First-principles data

According to r²SCAN, cubic magnesium iridium oxide (MgIr2O4) (Fd-3m, cubic) has a percentage of the positive CTE contribution offset by negative-Grüneisen modes at 300 K (r2SCAN) of 8 % and a mean linear thermal expansion coefficient at 300 K within the full quasi-harmonic approximation (r2SCAN) of 4.3 ppm/K.